First-principles data

- trigonal Mn2YO6 (#162): HSE06 unit cell volume 100.8 Å³, number of formula units Z 1
- tetragonal CuGdAs2 (#129): PBE unit cell volume (8 atoms) 154.0 Å³
- trigonal TiS2 (#164): GFN1-xTB (tight binding) (remark: doubtful: it relaxed to a cell whose proportions differ from the given one's by over 8%) volume of the conventional unit cell 51.96 Å³, number of formula units Z 1
- orthorhombic BeOs2B2 (#71): r2SCAN cell volume 94.20 Å³, number of formula units Z 2, volume per atom 9.420 Å³